r2SCAN gives SrMg5Ag2 (Immm) a width of the hyperbolic region of 0.00 eV and an average interband ε₂ between 800 and 2500 nm of 37.